DFT results

1. CdZn2Be2SSe4 in Imm2: mBEEF (remark: doubtful: it includes the strain energy of another functional's geometry) ΔH_mix relative to Be2Cd3SSe4 (Imm2) and Be2Zn3SSe4 (Imm2) 7.247 meV/atom